Calculated properties

PBEsol gives Ag4Si (space group P-421c) an elastic stiffness c33 of 144.4 GPa, an elastic stiffness c44 of 50.28 GPa, a polycrystalline Poisson's ratio ν (Hill average) of 0.326, a longitudinal sound speed in the polycrystalline material of 4.104 km s⁻¹, a polycrystalline transverse sound velocity of 2.086 km s⁻¹ and an elastic-constant Debye temperature TD of 272.1 K.

r2SCAN gives Fe5TaZr4 (space group P4/mmm, no. 123) a modulus of rigidity of 60.5 GPa, an elastic modulus of 160 GPa, a ν of 0.32, a crystallographic density Dx of 8.70 g/cm3, a hydrostatic bulk modulus of 148 GPa and a universal anisotropic index of 0.84.